Calculated properties

MACE-MPA-0 (machine-learned potential) predicts that rhombohedral Zn5CdMgO7 (space group R3m) has a volume of the conventional unit cell (hexagonal axes, Z = 3) of 545.2 Å³ and a volume per atom of 12.98 Å³. PET-OMat-S (machine-learned potential) gives tetragonal Ga2Nb3 (space group P4/mbm) a volume of the unit cell of 170.6 Å³ and a number of atoms in the cell of 10. GGA-PBEsol predicts that hexagonal In3Ag4Sn (space group P-6m2) has a unit-cell volume of 165.9 Å³ and a number of atoms in the cell of 8. r2SCAN+SOC gives hexagonal RuYSi (space group P-6m2) a conventional cell volume (Z = 1) of 58.80 Å³. r²SCAN gives tetragonal ZrTe4 (space group P4/mcc) a volume of the conventional unit cell (Z = 2) of 325.8 Å³. r²SCAN predicts that In2Ga3AlP2As4 (space group P1) has a cell volume V of 283.5 Å³ and a number of atoms in the cell of 12. r²SCAN predicts that orthorhombic RhScB (space group Pbam) has a unit cell volume (Z = 12) of 464.0 Å³. DFT-LDA gives monoclinic YLaLi2Te4 (space group P2/m) a cell volume of 223.4 Å³ and a number of atoms in the cell of 8.